Crystal, Space group, System, Functional, Remark, Result, measured
Sn2CGe, P63mc, -2.4% biaxial strain in the (10-10) plane, DFT-r2SCAN, -, "near-Fermi-level density of states (DOS, window half-width ≈ 0.2 eV) 0.147 states/eV per atom; strain energy per atom 13.16 meV per atom; half-trace of the in-plane stress tensor (compression negative) -4.128 GPa", -
Ti₈Ir₂Ga, C2/m, "(100) slab, t_film = 11.3 Å", DFT-r2SCAN, -, "near-Fermi-level density of states (DOS, window half-width ≈ 0.2 eV) 1.050 states/eV per atom", -
RuRhNi₃Al₅, P4mm, -, MS1, -, "near-Fermi-level density of states (DOS, window half-width ≈ 0.2 eV) 0.426 states/eV per atom", -
TiTaNbIr, F-43m, "-1.5% biaxial strain in the (001) plane, other dimensions held", r²SCAN+SOC, -, "near-Fermi-level density of states (DOS, window half-width ≈ 0.2 eV) 0.692 states/eV per atom; average Fermi velocity 3.752 10⁵ m/s; strain energy per atom 11.82 meV per atom; half-trace of the in-plane stress tensor (compression negative) -8.179 GPa", -
AlB2-type molybdenum diboride, -, -, optB88-vdW, -, "near-Fermi-level density of states (DOS, window half-width ≈ 0.2 eV) 0.522 states/eV per atom; average Fermi velocity 6.171 10⁵ m/s", -
germanium selenide, P6₃/mmc, -, MS2, -, "near-Fermi-level density of states (DOS, window half-width ≈ 0.2 eV) 0.138 states/eV per atom", -
Mg6Pd2Zn, P-3m1, -, optB88-vdW, -, "near-Fermi-level density of states (DOS, window half-width ≈ 0.2 eV) 0.300 states/eV per atom", -
Pt5In, Cmmm, "(010) surface, 6.0 Å film", DFT-HSE06, doubtful, "near-Fermi-level density of states (DOS, window half-width ≈ 0.2 eV) 0.522 states/eV per atom", -
PrIrPt, Imma, -, vdW-DF-cx+U+SOC, -, "near-Fermi-level density of states (DOS, window half-width ≈ 0.2 eV) 0.617 states/eV per atom; largest single-site spin moment (m_max) 1.904 μ_B; largest magnitude of the atomic orbital moment μ_L 0.987 μ_B", -
AuBiTe2, R-3m, on the lattice of InBiTe2, LDA (VWN), -, "near-Fermi-level density of states (DOS, window half-width ≈ 0.2 eV) 0.489 states/eV per atom; average Fermi velocity 6.380 10⁵ m/s", -
Ta₂AlC MAX phase, P6₃/mmc, external pressure of 15 GPa, WC, -, "near-Fermi-level density of states (DOS, window half-width ≈ 0.2 eV) 0.308 states/eV per atom", -
MgAuSb, P6₃/mmc, -, LDA (VWN), -, "near-Fermi-level density of states (DOS, window half-width ≈ 0.2 eV) 0.275 states/eV per atom", -
Nb₆Cr, C2/m, "uniaxial ε_[100] = +1%, ε_⊥ = 0", DFT-r2SCAN, -, "near-Fermi-level density of states (DOS, window half-width ≈ 0.2 eV) 1.227 states/eV per atom; strain energy per atom 1.299 meV per atom; uniaxial stress σ (positive in tension) 2.271 GPa", -
AgCuCl6, R-3, -, rVV10, -, "near-Fermi-level density of states (DOS, window half-width ≈ 0.2 eV) 0.853 states/eV per atom", -
Ti₂WNi, P4/mmm, "(110) slab, t_film = 4.4 Å", TM, doubtful, "near-Fermi-level density of states (DOS, window half-width ≈ 0.2 eV) 1.250 states/eV per atom", -
ScPt₆Ag, P4/mmm, "+1.6% biaxial strain parallel to (001), zero out-of-plane strain", DFT-r2SCAN, -, "near-Fermi-level density of states (DOS, window half-width ≈ 0.2 eV) 0.949 states/eV per atom; strain energy per atom 11.30 meV per atom; half-trace of the in-plane stress tensor (compression negative) 6.846 GPa", -
Ti₂Mo₂Ru, I4/mmm, under uniaxial strain of +2.4% in the [100] direction, WC, -, "near-Fermi-level density of states (DOS, window half-width ≈ 0.2 eV) 0.515 states/eV per atom", -
Mn₂FeCo, Amm2, "+1% biaxial strain parallel to (001), zero out-of-plane strain", DFT-PBEsol, -, "near-Fermi-level density of states (DOS, window half-width ≈ 0.2 eV) 1.338 states/eV per atom; strain energy per atom 4.457 meV per atom; half-trace of the in-plane stress tensor (compression negative) 6.936 GPa", -
Fe₃Ir, P6₃/mmc, +3% (0001) biaxial strain, vdW-DF3-opt2, -, "near-Fermi-level density of states (DOS, window half-width ≈ 0.2 eV) 1.323 states/eV per atom", -
PbSnSe2, -, "sheet, two layers, parallel, Pb over Sn", HISS, -, "near-Fermi-level density of states (DOS, window half-width ≈ 0.2 eV) 0.242 states/eV per atom", -
Ta₂NbSi, Ama2, -, HSE03+SOC, -, "near-Fermi-level density of states (DOS, window half-width ≈ 0.2 eV) 0.882 states/eV per atom", -
K₂BaPtO₄, I4̄m2, -2% (001) biaxial strain, DFT-r2SCAN, -, "near-Fermi-level density of states (DOS, window half-width ≈ 0.2 eV) 1.329 states/eV per atom; strain energy per atom 8.794 meV per atom; half-trace of the in-plane stress tensor (compression negative) -4.263 GPa", -
NbRuPtCu, Pmmm, -, DFT-r2SCAN, -, "near-Fermi-level density of states (DOS, window half-width ≈ 0.2 eV) 0.235 states/eV per atom; average Fermi velocity 5.104 10⁵ m/s", -
TiAlH₆, R3̄, in the CrAlH₆ lattice, BEEF-vdW, -, "near-Fermi-level density of states (DOS, window half-width ≈ 0.2 eV) 0.509 states/eV per atom; near-E_F spin polarization 100 %; largest single-site spin moment (m_max) 0.845 μ_B", -
ScRh₄In₃, Pmmm, -, WC, -, "near-Fermi-level density of states (DOS, window half-width ≈ 0.2 eV) 0.297 states/eV per atom", -
Ta5Rh, P4/mmm, -, DFT (LDA), -, "near-Fermi-level density of states (DOS, window half-width ≈ 0.2 eV) 0.763 states/eV per atom", -
HfNbCAl, P6₃mc, -, MS2, -, "near-Fermi-level density of states (DOS, window half-width ≈ 0.2 eV) 0.291 states/eV per atom", -
RhCu, P4/nmm, -, DFT (LDA), -, "near-Fermi-level density of states (DOS, window half-width ≈ 0.2 eV) 0.986 states/eV per atom; average Fermi velocity 2.934 10⁵ m/s", -
VCo₂Ge, Fm3̄m, -, DFT-r2SCAN, -, "near-Fermi-level density of states (DOS, window half-width ≈ 0.2 eV) 0.689 states/eV per atom; average Fermi velocity 2.109 10⁵ m/s; near-E_F spin polarization 99.98 %; G_Hill 90.49 GPa; Young's modulus (Voigt–Reuss–Hill average) 238.8 GPa; single-crystal elastic constant C11 284.6 GPa", -
SnTi₃CGe₃, P3m1, -, DFT-PBEsol, -, "near-Fermi-level density of states (DOS, window half-width ≈ 0.2 eV) 0.704 states/eV per atom", -
TiAl3-type VPt₃, -, -, WC, -, "near-Fermi-level density of states (DOS, window half-width ≈ 0.2 eV) 0.934 states/eV per atom; average Fermi velocity 3.095 10⁵ m/s; near-E_F spin polarization 31.02 %; largest single-site spin moment (m_max) 0.615 μ_B", "VPt3 (phase not stated): ordered moment 1 μB (for V, 1.7 K, atomically ordered)"
Y2IrNi, P21/m, "(100) surface, 15.6 Å film", optPBE-vdW, -, "near-Fermi-level density of states (DOS, window half-width ≈ 0.2 eV) 0.608 states/eV per atom", -